{"compound": "Fe₃Sn₂", "space_group": "R3̄m, #166", "method": "PBEsol", "cell volume (hexagonal axes, Z = 6) [Å³]": 463.2}